* Tl₂ScNpS₄ (P2/m, monoclinic): r2SCAN+rVV10 electron mass (at 11° from [101]) 0.74 m_e, electron mass (along b) 0.94 m_e, electron mass (at 18° from [10−1]) 1.8 m_e